crystal & space group & case & theory & result \\
\hline
ordered Mg$_{0.75}$Zn$_{0.25}$S & P$\bar{4}$3m, cubic & - & AMSET without the carriers' screening of phonons (r2SCAN's bands fitted to HSE06's, with spin-orbit coupling) & AMSET-calculated electron mobility μ$_{e}$ at 900 K 26 cm²/(V s); maximum n-type power factor at 900 K (AMSET) 3.7 μW/(cm K²); AMSET thermopower at n = 10¹⁹ cm⁻³ and T = 900 K -267 uV/K; peak dimensionless figure of merit for electron carriers at 900 K with an assumed phonon thermal conductivity κ$_{ph}$ 0.26; electron mobility μ$_{e}$ at 900 K along the second-highest-mobility axis (AMSET) 26 cm²/(V s); electron POP scattering rate at 900 K (undoped crystal) 223.5 per ps \\
ScSe$_{2}$ & C2/m, monoclinic & - & AMSET without the carriers' screening of phonons (r2SCAN's bands fitted to HSE06's, with spin-orbit coupling) & AMSET-calculated electron mobility μ$_{e}$ at 900 K 13 cm²/(V s); maximum n-type power factor at 900 K (AMSET) 13.6 μW/(cm K²); AMSET thermopower at n = 10¹⁹ cm⁻³ and T = 900 K -421 uV/K; peak dimensionless figure of merit for electron carriers at 900 K with an assumed phonon thermal conductivity κ$_{ph}$ 0.71; electron mobility μ$_{e}$ at 900 K along the second-highest-mobility axis (AMSET) 10 cm²/(V s); electron POP scattering rate at 900 K (undoped crystal) 238.2 per ps \\
In$_{16}$O$_{17}$ & Cm, monoclinic & temperature: 900, bands: hse06, carriers: electrons, doping: 19 & AMSET without the carriers' screening of phonons (r2SCAN's bands fitted to HSE06's, with spin-orbit coupling) & AMSET-calculated electron mobility μ$_{e}$ at 900 K 27 cm²/(V s); electron mobility μ$_{e}$ at 900 K along the second-highest-mobility axis (AMSET) 20 cm²/(V s); polar optical phonon (POP) fraction of intrinsic electron scattering at 900 K 97 %; electron POP scattering rate at 900 K (undoped crystal) 261.0 per ps; electron drift mobility μ computed using AMSET at a carrier density of 10¹⁹ cm⁻³ and 900 K 24 cm²/(V s); electron conductivity σ$_{n}$ at 900 K (10¹⁹ electrons/cm³, AMSET) 39 S/cm \\